rhombohedral PuNaBr6 in No. 148 by r²SCAN+U => formation energy relative to the convex hull 103 meV/atom, crystallographic density Dx 4.57 g/cm³